Calculated properties

Formula, Symmetry, Method, Remark, Energy relative to the P321 structure [meV/atom]
MoAl5 intermetallic, No. 167, SCAN, doubtful: it includes the strain energy of another functional's geometry, 2.55